Computed values

SCAN predicts that zinc-blende LiI has a ΔE relative to the B1 phase of -18.03 meV/atom.